Simulation summary

compound & space group & theory & unit-cell volume [Å³] & number of atoms in the cell & volume per atom [Å³] \\
\hline
BaSrPbSnO6 & I-4 & PBE & 300.7 & 20 & 15.04 \\